Q: What does r2SCAN with spin–orbit coupling give for VCr$_{3}$Al$_{2}$ (P4mm)?
A: The E$_{MAE}$ is 0.0099 meV per magnetic atom and the total spin magnetisation (μ₀M_spin) is 0.05 T.

Task: estimate the r2SCAN with spin–orbit coupling result for Lu$_{2}$MnSe$_{4}$ spinel.
Answer: E$_{MAE}$ 0.022 meV per magnetic atom